r²SCAN predicts that NiTeSe2 [R-3m] has a TCW of -73 K.
r²SCAN gives Si on Ge's site next to a vacancy of Ge in alpha-quartz GeO2 [P3121] (remark: the host may rearrange around Si_Ge–v_Ge(-2); Si_Ge–v_Ge(-4) may not be converged; Si_Ge–v_Ge can rearrange into a lower defect) a (-2/-4) thermodynamic transition level above the valence band edge of 3.70 eV.
r2SCAN+rVV10 predicts that LiMnPaSe4 [Imma, #74] has an energy above hull (E_hull) of 28 meV atom⁻¹, an atomization energy per atom of 4.57 eV/atom, a ρ of 5.79 g/cm³ and a formation energy per atom including spin-orbit coupling of -1.328 eV/atom.
r2SCAN+rVV10 with HSE06 band edges predicts that Se on Te's site in Ba4In2Te2Se5 [P4/mbm] (in the growth that favours it most) (remark: further charges may be stable) has a midgap formation energy of 0.01 eV.
r²SCAN predicts that MgTiRhGa [F-43m, #216] (at 300 K) has a κL of 9.5 W/m·K, a κ_lat without phonon-isotope scattering of 9.6 W/m·K, a κ_lat (grain size 100 nm) of 7.3 W/m·K, a lattice heat diffusivity of 3.7 mm²/s, a ρc_v of 2.53 MJ/(m³ K) and a specific-heat-weighted anharmonic phonon linewidth in percent of frequency of 1.2.
r²SCAN predicts that Ra2BiIrO6 [Fm-3m] has a Vzz at the Bi nucleus of 0.00 ×10²¹ V/m², a Vzz at the O nucleus of 9.78 ×10²¹ V/m², an EFG asymmetry parameter η at the O site of 0.00, an O NQCC (absolute value) of 6.06 MHz and a highest nuclear quadrupole resonance frequency of oxygen of 1.82 MHz.
r²SCAN predicts that LaO(NO3) [Pmmn] has a N–O nearest-neighbor distance of 1.22 Å and a La–O nearest-neighbor distance of 2.38 Å.
r²SCAN predicts that Sc2VO4(AsO4) [I-4m2] has an electronic dielectric constant of 4.24, an ε_ion of 10.6, a refractive index (RI) of 2.06, a birefringence of 0.183, a R (below Eg) of 0.120 and an optical polarizability of 17.3 Å³ per formula unit.
r2SCAN+rVV10 gives La7SbSe5 [Cmcm, #63] an energy above hull (E_hull) of 41 meV atom⁻¹, an atomization energy per atom of 5.49 eV/atom, a ρ of 6.36 g/cm³ and a formation energy per atom including spin-orbit coupling of -1.961 eV/atom.
r²SCAN gives LaCu2Zn [R-3m, #166] a Vzz at the La nucleus of -4.52 ×10²¹ V/m², an EFG asymmetry parameter η at the La site of 0.00, a La NQCC (absolute value) of 22.5 MHz, a highest nuclear quadrupole resonance frequency of lanthanum of 4.82 MHz, a Vzz at the Cu nucleus of 7.99 ×10²¹ V/m² and an EFG asymmetry parameter η at the Cu site of 0.00.
r²SCAN predicts that PdNi6Si4 [P3m1] (on the lattice of PdNi6Ge4) has a density of electronic states g(E) within roughly 0.4 eV on either side of the Fermi level of 0.536 states/eV per atom.
r²SCAN gives Fe on the Ga site adjacent to a Ga vacancy defect in wurtzite GaN a binding energy Eb (Fe_Ga⁰ + Vac_Ga⁺¹ → (Fe_Ga-Vac_Ga)⁺¹, > 0 is attractive) of 0.50 eV, a binding energy Eb (Fe_Ga⁰ + Vac_Ga⁰ → (Fe_Ga-Vac_Ga)⁰, > 0 is attractive) of 0.39 eV, a binding energy Eb (Fe_Ga⁰ + Vac_Ga⁻¹ → (Fe_Ga-Vac_Ga)⁻¹, > 0 is attractive) of 0.41 eV, a binding energy Eb (Fe_Ga⁰ + Vac_Ga⁻² → (Fe_Ga-Vac_Ga)⁻², > 0 is attractive) of 0.37 eV and a binding energy Eb (Fe_Ga⁰ + Vac_Ga⁻³ → (Fe_Ga-Vac_Ga)⁻³, > 0 is attractive) of 0.24 eV.